Computed values

formula; symmetry; case; functional; remark; result; experiment
La2B2O4SeS; No. 8; -; HSE06+BSE; doubtful; "Eb^exc of the direct-exciton ground state 0.884 eV; lowest optically allowed excitonic transition energy 3.090 eV; refractive index at λ = 589 nm from the Bethe–Salpeter equation 2.112"; -
Mg2SiO4; P-3m1; -0.8% biaxial strain in the (0001) plane; HSE06+BSE; -; "Eb^exc of the direct-exciton ground state 0.753 eV; refractive index at λ = 589 nm from the Bethe–Salpeter equation 1.717"; unstrained Mg2SiO4 (forsterite, Pnma): refractive index = 1.66 (at 589 nm)